orthorhombic BaYAgTe3 in Cmcm, No. 63 was studied in r2SCAN, where its r2SCAN λep at a hole doping of 0.1 h⁺/atom equals 0.23, its ω_log (r2SCAN, 0.1 holes/atom) equals 7.5 meV, its anisotropic Tc at a doping of 0.1 holes per atom (r2SCAN) equals 0.0 K and its r2SCAN superconducting transition temperature at a doping of 0.1 holes per atom equals 0.0 K.